Simulation summary

LaSc3Fe in Pm-3m by r2SCAN meta-GGA => permittivity at 633 nm (ε1) 3.3, permittivity at 633 nm (ε2) 26
Sn2RhTi6 in P-62m by r2SCAN meta-GGA => permittivity at 633 nm (ε1) -0.21, permittivity at 633 nm (ε2) 19
YO in Fddd by r2SCAN meta-GGA => permittivity at 633 nm (ε1) -1.3, permittivity at 633 nm (ε2) 4.8
Cr4NbTi in F-43m by r2SCAN meta-GGA => permittivity at 633 nm (ε1) -0.56, permittivity at 633 nm (ε2) 54
Sr2AgAu6Si in C2/m by r2SCAN meta-GGA => permittivity at 633 nm (ε1) -8.8, permittivity at 633 nm (ε2) 13
AgYGe2 in P4/mmm by r2SCAN meta-GGA => permittivity at 633 nm (ε1) -13, permittivity at 633 nm (ε2) 17
Au5Pd6Nb in Cmmm by r2SCAN meta-GGA => permittivity at 633 nm (ε1) -11, permittivity at 633 nm (ε2) 35
Fe2MnTi in P4/mmm by r2SCAN meta-GGA => permittivity at 633 nm (ε1) 4.0, permittivity at 633 nm (ε2) 25
AlRhSc in Pnma by r2SCAN meta-GGA => permittivity at 633 nm (ε1) 1.2, permittivity at 633 nm (ε2) 18
Pt8Hf in I4/mmm by r2SCAN meta-GGA => permittivity at 633 nm (ε1) -8.0, permittivity at 633 nm (ε2) 21
Li4MgGa in P6/mmm by r2SCAN meta-GGA => permittivity at 633 nm (ε1) -11, permittivity at 633 nm (ε2) 10
Zn2Ni in Cmcm by r2SCAN meta-GGA => permittivity at 633 nm (ε1) -6.4, permittivity at 633 nm (ε2) 15
Np2N3 in Ia-3 by r2SCAN meta-GGA => permittivity at 633 nm (ε1) 6.7, permittivity at 633 nm (ε2) 6.4
AuPt5Ca6 in Immm by r2SCAN meta-GGA => permittivity at 633 nm (ε1) -17, permittivity at 633 nm (ε2) 15
TiAsSe in Immm by r2SCAN meta-GGA => permittivity at 633 nm (ε1) 7.8, permittivity at 633 nm (ε2) 21
Pd9Hf2Sc in P4/mmm by r2SCAN meta-GGA => permittivity at 633 nm (ε1) 34, permittivity at 633 nm (ε2) 32
Au6Y2Si3 in P-62m by r2SCAN meta-GGA => permittivity at 633 nm (ε1) -6.5, permittivity at 633 nm (ε2) 12
TiHoSi in P4/nmm by r2SCAN meta-GGA => permittivity at 633 nm (ε1) 10, permittivity at 633 nm (ε2) 19
Ni6CuZn5 in Immm by r2SCAN meta-GGA => permittivity at 633 nm (ε1) -8.3, permittivity at 633 nm (ε2) 15
Y6C2NSe3 in C2/m by r2SCAN meta-GGA => permittivity at 633 nm (ε1) 9.4, permittivity at 633 nm (ε2) 4.6
GaScY in P-62m by r2SCAN meta-GGA => permittivity at 633 nm (ε1) -1.5, permittivity at 633 nm (ε2) 19
Ga3AgPd4La2 in P-4m2 by r2SCAN meta-GGA => permittivity at 633 nm (ε1) -6.2, permittivity at 633 nm (ε2) 10
Sc2HfPd3Ge3 in Amm2 by r2SCAN meta-GGA => permittivity at 633 nm (ε1) 5.1, permittivity at 633 nm (ε2) 19
SrSb2 in Cmm2 by r2SCAN+rVV10 => permittivity at 633 nm (ε1) 8.1, permittivity at 633 nm (ε2) 19
In2Ag8Mg in C2/m by r2SCAN meta-GGA => permittivity at 633 nm (ε1) -16, permittivity at 633 nm (ε2) 13
PdCuAg2 in Pmma by r2SCAN meta-GGA => permittivity at 633 nm (ε1) -9.3, permittivity at 633 nm (ε2) 14
CaRhGe2 in Immm by r2SCAN meta-GGA => permittivity at 633 nm (ε1) -3.2, permittivity at 633 nm (ε2) 14
Ga3Ta5 in I4/mcm by r2SCAN meta-GGA => permittivity at 633 nm (ε1) 4.4, permittivity at 633 nm (ε2) 18
Yb2S3 in R-3c by r2SCAN meta-GGA => permittivity at 633 nm (ε1) 3.2, permittivity at 633 nm (ε2) 1.3
BiSn4In15 in P4/mmm by r2SCAN meta-GGA => permittivity at 633 nm (ε1) -36, permittivity at 633 nm (ε2) 23
Be13Th in Fm-3c by r2SCAN meta-GGA => permittivity at 633 nm (ε1) 4.8, permittivity at 633 nm (ε2) 17
Au2Pt in R-3m by r2SCAN meta-GGA => permittivity at 633 nm (ε1) -11, permittivity at 633 nm (ε2) 17